Computed values

Q: What does PBEsol give for tetragonal In4Au [No. 88]?
A: The conventional cell volume (Z = 4) is 480.6 Å³ and the volume per atom is 24.03 Å³.

Task: estimate the PET-OMat-S (machine-learned potential) result for tetragonal SnHgZnGeP4 [No. 82].
Answer: cell volume V (16 atoms) 370.9 Å³ and volume per atom 23.18 Å³

Task: estimate the r2SCAN result for orthorhombic AlGaPSb [No. 17].
Answer: cell volume V 196.0 Å³ and number of formula units Z 2

Task: estimate the HSE06 result for monoclinic TiHfZn2N4 [No. 10].
Answer: unit-cell volume 83.82 Å³ and number of formula units Z 1

Q: What does PBEsol give for EuNi4Sb2 [I4/mcm]?
A: The volume of the conventional unit cell is 450.7 Å³ and the number of atoms in the cell is 28.

Q: What does r2SCAN give for orthorhombic LiNa3P2O7 [No. 20]?
A: The unit-cell volume (52 atoms) is 609.4 Å³.

Q: What does PBE+U give for rhombohedral CoFeCd3O6 [No. 167]?
A: The volume of the conventional unit cell (hexagonal axes) is 838.2 Å³ and the number of formula units Z is 6.

Task: estimate the EAM (force field) result for tetragonal CuNiCo [No. 107].
Answer: unit cell volume 67.61 Å³, number of formula units Z 2 and volume per atom 11.27 Å³

Task: estimate the PBEsol result for CdZn3SeTe3 [Amm2].
Answer: unit cell volume 448.8 Å³ and number of formula units Z 2

Task: estimate the HSEsol result for trigonal SnZrScC [No. 164].
Answer: volume of the conventional unit cell (8 atoms) 141.0 Å³

Task: estimate the r2SCAN result for TiP-type ZrAs [No. 194].
Answer: volume of the unit cell (8 atoms) 163.9 Å³

Q: What does MS2 give for tetragonal YHF2 [No. 123]?
A: The cell volume V (4 atoms) is 80.12 Å³.

Task: estimate the r2SCAN result for FePd8Au2 [C2/m].
Answer: conventional cell volume 334.6 Å³ and number of atoms in the cell 22

Task: estimate the AM05 result for wurtzite HgS [No. 186].
Answer: cell volume V (4 atoms) 104.1 Å³

Task: estimate the PBE result for ScNbMo2Fe2 [Imm2].
Answer: unit cell volume (Z = 2) 185.0 Å³

Q: What does PBE+U give for orthorhombic CrK2SiO5 [No. 59]?
A: The unit cell volume is 256.3 Å³ and the number of atoms in the cell is 18.

Task: estimate the r2SCAN result for bixbyite-type Tm2S3.
Answer: cell volume V 1947 Å³, number of formula units Z 16 and volume per atom 24.34 Å³

Q: What does LDA+U give for rhombohedral HfZnSc2O6 [No. 146]?
A: The unit-cell volume (hexagonal axes, Z = 3) is 336.0 Å³ and the volume per atom is 11.20 Å³.

Task: estimate the PET-MAD-S 1.6 (machine-learned potential) result for monoclinic Cd4SSe2Te [No. 10].
Answer: volume of the conventional unit cell (8 atoms) 188.7 Å³

Q: What does r2SCAN-L give for tetragonal Ti3C2N [No. 139]?
A: The unit cell volume (12 atoms) is 119.2 Å³.

Task: estimate the r2SCAN result for tetragonal Ag2CuMg [No. 119].
Answer: unit cell volume 127.8 Å³ and number of formula units Z 2

Task: estimate the PET-OMat-S (machine-learned potential) result for MnNi5In4 [P4/mmm].
Answer: cell volume (Z = 1) 149.2 Å³

Task: estimate the r2SCAN result for Co6Fe3Si3O16 [C2].
Answer: unit cell volume 547.7 Å³ and number of atoms in the cell 56

Task: estimate the HSE06 result for tetragonal Cu3Te2 [No. 99].
Answer: unit cell volume (Z = 1) 99.42 Å³

Task: estimate the PBEsol result for monoclinic VCa2N3 [No. 15].
Answer: unit cell volume 334.0 Å³ and number of formula units Z 4

Task: estimate the PBEsol result for cubic Ag2LiGe [No. 225].
Answer: volume of the unit cell (Z = 4) 250.1 Å³

Q: What does MACE-MPA-0 (machine-learned potential) give for trigonal Mo2W [No. 164]?
A: The volume of the conventional unit cell (Z = 1) is 47.40 Å³.

Task: estimate the r2SCAN+rVV10 result for monoclinic C17H11ClO2 [No. 4].
Answer: volume of the unit cell (62 atoms) 639.8 Å³

Task: estimate the SG4 result for Ga6AlAsSb6 [Imm2].
Answer: unit cell volume 771.3 Å³ and number of formula units Z 2

Task: estimate the HSE06 result for orthorhombic Co2WV3Ge3 [No. 38].
Answer: cell volume 237.2 Å³, number of atoms in the cell 18 and volume per atom 13.18 Å³

Q: What does r2SCAN+rVV10 give for trigonal SnZn2As2Po [No. 156]?
A: The unit cell volume (Z = 1) is 161.5 Å³.

Task: estimate the r2SCAN result for monoclinic U2Rb2O7 [No. 12].
Answer: volume of the unit cell (Z = 2) 411.4 Å³ and volume per atom 18.70 Å³